With r²SCAN+rVV10, we obtain for tetragonal In2Se (space group I41/amd, #141) an absorption of a small sphere in water (400 to 700 nm) of 9.7 μm²/μm³ and an absorption of a small sphere in water (700 to 1350 nm) of 3.7 μm²/μm³.
Calculations on monoclinic C10H12N6O2 (space group P21/c, #14) with r²SCAN+rVV10 yield an elastic constant (C46) of 1.9 GPa.
Calculations on orthorhombic AgHSe (space group Aem2, #39) with r²SCAN+D3(BJ) yield a lattice constant a of 6.771 Å, a lattice constant b of 5.950 Å, a lattice constant c of 5.959 Å, a density of 5.197 g/cm³, a mean distance to the nearest neighbour of 1.818 Å and a shortest distance from H to its first shell of neighbours of 1.471 Å.
With DFT-r2SCAN, we obtain for cubic Y12Co6Al (space group Im-3, #204) an electrons outside the atoms per formula unit of 1.34.